[r2SCAN] AgLa4Ni3 [Pmm2]: free-carrier plasma frequency = 3.58 eV, rms Fermi velocity ⟨v_F²⟩^(1/2) = 3.80 ×10⁵ m/s, figure of merit ρ_0λ = 15.6 ×10⁻¹⁶ Ω m², ħω_p,min = 3.19 eV, maximum Drude plasma frequency = 3.83 eV, figure of merit ρλ along the optimal transport axis = 13.0 ×10⁻¹⁶ Ω m²
[r2SCAN] B4Ti3 [Immm]: free-carrier plasma frequency = 4.04 eV, rms Fermi velocity ⟨v_F²⟩^(1/2) = 4.50 ×10⁵ m/s, figure of merit ρ_0λ = 14.2 ×10⁻¹⁶ Ω m², ħω_p,min = 3.21 eV, maximum Drude plasma frequency = 5.18 eV, figure of merit ρλ along the optimal transport axis = 8.61 ×10⁻¹⁶ Ω m²
[r2SCAN] SrPtSnGe2 [I4mm]: free-carrier plasma frequency = 5.09 eV, rms Fermi velocity ⟨v_F²⟩^(1/2) = 8.18 ×10⁵ m/s, figure of merit ρ_0λ = 16.4 ×10⁻¹⁶ Ω m², ħω_p,min = 4.26 eV, maximum Drude plasma frequency = 5.46 eV, figure of merit ρλ along the optimal transport axis = 14.7 ×10⁻¹⁶ Ω m²
[r2SCAN] FeRhZr2 [P4/mmm]: free-carrier plasma frequency = 4.42 eV, rms Fermi velocity ⟨v_F²⟩^(1/2) = 4.50 ×10⁵ m/s, figure of merit ρ_0λ = 11.9 ×10⁻¹⁶ Ω m², ħω_p,min = 4.13 eV, maximum Drude plasma frequency = 4.95 eV, figure of merit ρλ along the optimal transport axis = 9.59 ×10⁻¹⁶ Ω m²
[r2SCAN] CoNi2Zn8 [Immm]: free-carrier plasma frequency = 4.23 eV, rms Fermi velocity ⟨v_F²⟩^(1/2) = 6.12 ×10⁵ m/s, figure of merit ρ_0λ = 18.0 ×10⁻¹⁶ Ω m², ħω_p,min = 2.83 eV, maximum Drude plasma frequency = 5.24 eV, figure of merit ρλ along the optimal transport axis = 11.8 ×10⁻¹⁶ Ω m²
[r2SCAN] Al4LaMn [Cmcm]: free-carrier plasma frequency = 3.13 eV, rms Fermi velocity ⟨v_F²⟩^(1/2) = 3.92 ×10⁵ m/s, figure of merit ρ_0λ = 21.2 ×10⁻¹⁶ Ω m², ħω_p,min = 2.07 eV, maximum Drude plasma frequency = 4.14 eV, figure of merit ρλ along the optimal transport axis = 12.6 ×10⁻¹⁶ Ω m²
[r2SCAN] B6Ni12Y [R-3m]: free-carrier plasma frequency = 3.32 eV, rms Fermi velocity ⟨v_F²⟩^(1/2) = 3.01 ×10⁵ m/s, figure of merit ρ_0λ = 13.9 ×10⁻¹⁶ Ω m², ħω_p,min = 3.20 eV, maximum Drude plasma frequency = 3.55 eV, figure of merit ρλ along the optimal transport axis = 12.4 ×10⁻¹⁶ Ω m²
[r2SCAN] Au3CuSc2 [P4mm]: free-carrier plasma frequency = 4.27 eV, rms Fermi velocity ⟨v_F²⟩^(1/2) = 6.26 ×10⁵ m/s, figure of merit ρ_0λ = 17.7 ×10⁻¹⁶ Ω m², ħω_p,min = 3.33 eV, maximum Drude plasma frequency = 4.67 eV, figure of merit ρλ along the optimal transport axis = 15.1 ×10⁻¹⁶ Ω m²
[r2SCAN] BaMn2AsN2 [P-1]: free-carrier plasma frequency = 0.44 eV, rms Fermi velocity ⟨v_F²⟩^(1/2) = 1.54 ×10⁵ m/s, figure of merit ρ_0λ = 427 ×10⁻¹⁶ Ω m², ħω_p,min = 0.14 eV, maximum Drude plasma frequency = 0.73 eV, figure of merit ρλ along the optimal transport axis = 168 ×10⁻¹⁶ Ω m²
[r2SCAN] AlB2Co5Zr2 [P4/mbm]: free-carrier plasma frequency = 2.90 eV, rms Fermi velocity ⟨v_F²⟩^(1/2) = 3.37 ×10⁵ m/s, figure of merit ρ_0λ = 21.6 ×10⁻¹⁶ Ω m², ħω_p,min = 1.97 eV, maximum Drude plasma frequency = 4.18 eV, figure of merit ρλ along the optimal transport axis = 11.4 ×10⁻¹⁶ Ω m²
[r2SCAN] Co6NiTi5 [Immm]: free-carrier plasma frequency = 2.79 eV, rms Fermi velocity ⟨v_F²⟩^(1/2) = 2.65 ×10⁵ m/s, figure of merit ρ_0λ = 19.3 ×10⁻¹⁶ Ω m², ħω_p,min = 2.50 eV, maximum Drude plasma frequency = 2.99 eV, figure of merit ρλ along the optimal transport axis = 16.2 ×10⁻¹⁶ Ω m²
[r2SCAN] Y2ScCu4Ge4 [Immm]: free-carrier plasma frequency = 3.20 eV, rms Fermi velocity ⟨v_F²⟩^(1/2) = 5.92 ×10⁵ m/s, figure of merit ρ_0λ = 30.3 ×10⁻¹⁶ Ω m², ħω_p,min = 2.43 eV, maximum Drude plasma frequency = 4.01 eV, figure of merit ρλ along the optimal transport axis = 21.0 ×10⁻¹⁶ Ω m²
[r2SCAN] Al4Ga3InSr2 [P-4m2]: free-carrier plasma frequency = 4.25 eV, rms Fermi velocity ⟨v_F²⟩^(1/2) = 8.28 ×10⁵ m/s, figure of merit ρ_0λ = 24.9 ×10⁻¹⁶ Ω m², ħω_p,min = 1.65 eV, maximum Drude plasma frequency = 5.07 eV, figure of merit ρλ along the optimal transport axis = 17.8 ×10⁻¹⁶ Ω m²
[r2SCAN] C3W4Y2Zn3 [C2/c]: free-carrier plasma frequency = 2.35 eV, rms Fermi velocity ⟨v_F²⟩^(1/2) = 2.59 ×10⁵ m/s, figure of merit ρ_0λ = 25.2 ×10⁻¹⁶ Ω m², ħω_p,min = 1.89 eV, maximum Drude plasma frequency = 2.61 eV, figure of merit ρλ along the optimal transport axis = 20.3 ×10⁻¹⁶ Ω m²
[r2SCAN] Sc3Sn2Zn4 [C2/m]: free-carrier plasma frequency = 3.64 eV, rms Fermi velocity ⟨v_F²⟩^(1/2) = 4.58 ×10⁵ m/s, figure of merit ρ_0λ = 18.1 ×10⁻¹⁶ Ω m², ħω_p,min = 3.21 eV, maximum Drude plasma frequency = 4.08 eV, figure of merit ρλ along the optimal transport axis = 15.0 ×10⁻¹⁶ Ω m²
[r2SCAN] Lu3Be2Si4 [C2/m]: free-carrier plasma frequency = 4.14 eV, rms Fermi velocity ⟨v_F²⟩^(1/2) = 6.82 ×10⁵ m/s, figure of merit ρ_0λ = 20.5 ×10⁻¹⁶ Ω m², ħω_p,min = 3.57 eV, maximum Drude plasma frequency = 4.44 eV, figure of merit ρλ along the optimal transport axis = 18.3 ×10⁻¹⁶ Ω m²
[r2SCAN] AgAl2Ga2Mg2 [C2/m]: free-carrier plasma frequency = 6.82 eV, rms Fermi velocity ⟨v_F²⟩^(1/2) = 10.6 ×10⁵ m/s, figure of merit ρ_0λ = 11.6 ×10⁻¹⁶ Ω m², ħω_p,min = 6.00 eV, maximum Drude plasma frequency = 7.64 eV, figure of merit ρλ along the optimal transport axis = 9.66 ×10⁻¹⁶ Ω m²
[r2SCAN+rVV10] Y5Cu2Te2 [Cmce]: free-carrier plasma frequency = 1.44 eV, rms Fermi velocity ⟨v_F²⟩^(1/2) = 1.76 ×10⁵ m/s, figure of merit ρ_0λ = 45.3 ×10⁻¹⁶ Ω m², ħω_p,min = 1.04 eV, maximum Drude plasma frequency = 1.70 eV, figure of merit ρλ along the optimal transport axis = 33.1 ×10⁻¹⁶ Ω m²
[r2SCAN] Fe4Sc3Si4 [Immm]: free-carrier plasma frequency = 1.93 eV, rms Fermi velocity ⟨v_F²⟩^(1/2) = 1.82 ×10⁵ m/s, figure of merit ρ_0λ = 26.0 ×10⁻¹⁶ Ω m², ħω_p,min = 1.71 eV, maximum Drude plasma frequency = 2.29 eV, figure of merit ρλ along the optimal transport axis = 18.8 ×10⁻¹⁶ Ω m²
[r2SCAN+rVV10] BaLaRh2Sb2 [P-3m1]: free-carrier plasma frequency = 3.58 eV, rms Fermi velocity ⟨v_F²⟩^(1/2) = 4.26 ×10⁵ m/s, figure of merit ρ_0λ = 19.6 ×10⁻¹⁶ Ω m², ħω_p,min = 0.73 eV, maximum Drude plasma frequency = 4.35 eV, figure of merit ρλ along the optimal transport axis = 13.5 ×10⁻¹⁶ Ω m²
[r2SCAN] Ga2PtY2 [C2/m]: free-carrier plasma frequency = 3.03 eV, rms Fermi velocity ⟨v_F²⟩^(1/2) = 4.28 ×10⁵ m/s, figure of merit ρ_0λ = 24.8 ×10⁻¹⁶ Ω m², ħω_p,min = 1.87 eV, maximum Drude plasma frequency = 4.09 eV, figure of merit ρλ along the optimal transport axis = 14.2 ×10⁻¹⁶ Ω m²
[r2SCAN] FeRh5Sc6 [Immm]: free-carrier plasma frequency = 3.51 eV, rms Fermi velocity ⟨v_F²⟩^(1/2) = 5.52 ×10⁵ m/s, figure of merit ρ_0λ = 23.5 ×10⁻¹⁶ Ω m², ħω_p,min = 3.38 eV, maximum Drude plasma frequency = 3.63 eV, figure of merit ρλ along the optimal transport axis = 21.5 ×10⁻¹⁶ Ω m²
[r2SCAN] PPd6Y2 [Fm-3m]: free-carrier plasma frequency = 3.65 eV, rms Fermi velocity ⟨v_F²⟩^(1/2) = 4.86 ×10⁵ m/s, figure of merit ρ_0λ = 20.5 ×10⁻¹⁶ Ω m²
[r2SCAN] Al3CaPd4 [R-3m]: free-carrier plasma frequency = 5.79 eV, rms Fermi velocity ⟨v_F²⟩^(1/2) = 7.74 ×10⁵ m/s, figure of merit ρ_0λ = 12.2 ×10⁻¹⁶ Ω m², ħω_p,min = 4.92 eV, maximum Drude plasma frequency = 6.18 eV, figure of merit ρλ along the optimal transport axis = 11.1 ×10⁻¹⁶ Ω m²
[r2SCAN] Ba2CuIO6 [I4/mmm]: free-carrier plasma frequency = 1.51 eV, rms Fermi velocity ⟨v_F²⟩^(1/2) = 3.06 ×10⁵ m/s, figure of merit ρ_0λ = 81.0 ×10⁻¹⁶ Ω m², ħω_p,min = 1.46 eV, maximum Drude plasma frequency = 1.59 eV, figure of merit ρλ along the optimal transport axis = 65.1 ×10⁻¹⁶ Ω m²
[r2SCAN] Ga2OY4 [P21/m]: free-carrier plasma frequency = 1.93 eV, rms Fermi velocity ⟨v_F²⟩^(1/2) = 3.26 ×10⁵ m/s, figure of merit ρ_0λ = 46.1 ×10⁻¹⁶ Ω m², ħω_p,min = 1.32 eV, maximum Drude plasma frequency = 2.60 eV, figure of merit ρλ along the optimal transport axis = 27.7 ×10⁻¹⁶ Ω m²
[r2SCAN] Al2GaPd8 [Immm]: free-carrier plasma frequency = 4.53 eV, rms Fermi velocity ⟨v_F²⟩^(1/2) = 6.14 ×10⁵ m/s, figure of merit ρ_0λ = 15.9 ×10⁻¹⁶ Ω m², ħω_p,min = 4.02 eV, maximum Drude plasma frequency = 5.19 eV, figure of merit ρλ along the optimal transport axis = 12.9 ×10⁻¹⁶ Ω m²
[r2SCAN] In2La2Sn [C2/m]: free-carrier plasma frequency = 1.24 eV, rms Fermi velocity ⟨v_F²⟩^(1/2) = 3.64 ×10⁵ m/s, figure of merit ρ_0λ = 126 ×10⁻¹⁶ Ω m², ħω_p,min = 1.03 eV, maximum Drude plasma frequency = 1.43 eV, figure of merit ρλ along the optimal transport axis = 98.6 ×10⁻¹⁶ Ω m²
[r2SCAN] GdPaRu2 [P4/mmm]: free-carrier plasma frequency = 4.04 eV, rms Fermi velocity ⟨v_F²⟩^(1/2) = 4.03 ×10⁵ m/s, figure of merit ρ_0λ = 13.8 ×10⁻¹⁶ Ω m², ħω_p,min = 3.60 eV, maximum Drude plasma frequency = 4.24 eV, figure of merit ρλ along the optimal transport axis = 12.2 ×10⁻¹⁶ Ω m²
[r2SCAN] Al2CaGa4 [Cmcm]: free-carrier plasma frequency = 4.61 eV, rms Fermi velocity ⟨v_F²⟩^(1/2) = 7.35 ×10⁵ m/s, figure of merit ρ_0λ = 18.7 ×10⁻¹⁶ Ω m², ħω_p,min = 2.62 eV, maximum Drude plasma frequency = 5.61 eV, figure of merit ρλ along the optimal transport axis = 13.6 ×10⁻¹⁶ Ω m²
[r2SCAN] BaMgAg2Zn2 [P-3m1]: free-carrier plasma frequency = 5.20 eV, rms Fermi velocity ⟨v_F²⟩^(1/2) = 7.14 ×10⁵ m/s, figure of merit ρ_0λ = 14.2 ×10⁻¹⁶ Ω m², ħω_p,min = 2.63 eV, maximum Drude plasma frequency = 6.09 eV, figure of merit ρλ along the optimal transport axis = 11.0 ×10⁻¹⁶ Ω m²
[r2SCAN] B2 CdPr: free-carrier plasma frequency = 4.06 eV, rms Fermi velocity ⟨v_F²⟩^(1/2) = 4.57 ×10⁵ m/s, figure of merit ρ_0λ = 15.0 ×10⁻¹⁶ Ω m², transport spin polarization P_t = -25 %